r2SCAN meta-GGA predicts that Hf6Sn2C (space group Fm-3m) (remark: metallic, and in good metals electrons carry most of the heat) has a K/G of 2.41, a vl of 4.14 km s⁻¹, a vt of 2.14 km s⁻¹, a vm of 2.39 km s⁻¹, a Debye temperature θD of 264 K and a minimum lattice thermal conductivity of 0.64 W/m·K.
r²SCAN+rVV10 predicts that La₄SnSbSe₂ (space group P2/m, no. 10) (remark: metallic, and in good metals electrons carry most of the heat) has a K/G of 1.77, a vl of 4.14 km s⁻¹, a vt of 2.35 km s⁻¹, a vm of 2.61 km s⁻¹, a Debye temperature θD of 246 K and a minimum lattice thermal conductivity of 0.49 W/m·K.
r2SCAN meta-GGA predicts that ScMg₃Zn₈ (space group R3m, no. 160) (remark: metallic, and in good metals electrons carry most of the heat) has a K/G of 1.61, a vl of 5.12 km s⁻¹, a vt of 2.98 km s⁻¹, a vm of 3.31 km s⁻¹, a Debye temperature θD of 390 K and a minimum lattice thermal conductivity of 0.96 W/m·K.
r2SCAN meta-GGA gives ZnMn₃Cr₈S₁₆ (space group R3m, no. 160) a K/G of 2.28, a vl of 6.14 km s⁻¹, a vt of 3.23 km s⁻¹, a vm of 3.61 km s⁻¹, a Debye temperature θD of 408 K and a minimum lattice thermal conductivity of 1.0 W/m·K.
r²SCAN+U gives NiNb3(PO4)6 (space group P1) a K/G of 1.80, a vl of 5.49 km s⁻¹, a vt of 3.10 km s⁻¹, a vm of 3.45 km s⁻¹, a Debye temperature θD of 429 K and a minimum lattice thermal conductivity of 1.1 W/m·K.
r2SCAN meta-GGA gives La₆ScAg₅ (space group Cmmm, no. 65) (remark: metallic, and in good metals electrons carry most of the heat) a K/G of 3.11, a vl of 3.18 km s⁻¹, a vt of 1.51 km s⁻¹, a vm of 1.70 km s⁻¹, a Debye temperature θD of 166 K and a minimum lattice thermal conductivity of 0.37 W/m·K.
r²SCAN+U gives Sr₂NiSbO₆ (space group I4/m, no. 87) a K/G of 2.03, a vl of 6.18 km s⁻¹, a vt of 3.37 km s⁻¹, a vm of 3.76 km s⁻¹, a Debye temperature θD of 487 K and a minimum lattice thermal conductivity of 1.4 W/m·K.
r²SCAN+rVV10 gives TaVSe₃ (space group C2/m, no. 12) a K/G of 1.61, a vl of 3.45 km s⁻¹, a vt of 2.01 km s⁻¹, a vm of 2.23 km s⁻¹, a Debye temperature θD of 240 K and a minimum lattice thermal conductivity of 0.54 W/m·K.